First-principles data

| formula | space group | functional | result |
|---|---|---|---|
| ZnGaCr4Se8 | F-43m | DFT-r2SCAN | Vzz at the Zn nucleus 0.00 ×10²¹ V/m²; Vzz at the Ga nucleus 0.00 ×10²¹ V/m²; Vzz at the Cr nucleus -0.79 ×10²¹ V/m²; electric field gradient asymmetry η at the chromium nucleus 0.00; unsigned quadrupole coupling constant (QCC) of Cr 2.88 MHz; max. NQR freq. (Cr) 1.44 MHz |
| La2Rh3ZnGa4 | P-4m2 | DFT-r2SCAN | Vzz at the La nucleus 5.00 ×10²¹ V/m²; electric field gradient asymmetry η at the lanthanum nucleus 0.41; unsigned quadrupole coupling constant (QCC) of La 24.9 MHz; max. NQR freq. (La) 5.24 MHz; Vzz at the Zn nucleus 0.85 ×10²¹ V/m²; electric field gradient asymmetry η at the zinc nucleus 0.00 |
| La4AlSnO | Cmcm | DFT-r2SCAN | Vzz at the O nucleus 3.32 ×10²¹ V/m²; electric field gradient asymmetry η at the oxygen nucleus 0.01; unsigned quadrupole coupling constant (QCC) of O 2.06 MHz; max. NQR freq. (O) 0.617 MHz |
| KPd2O3 | R-3m | DFT-r2SCAN | Vzz at the K nucleus -3.51 ×10²¹ V/m²; electric field gradient asymmetry η at the potassium nucleus 0.00; unsigned quadrupole coupling constant (QCC) of K 5.11 MHz; max. NQR freq. (K) 2.56 MHz; Vzz at the O nucleus 4.66 ×10²¹ V/m²; electric field gradient asymmetry η at the oxygen nucleus 0.93 |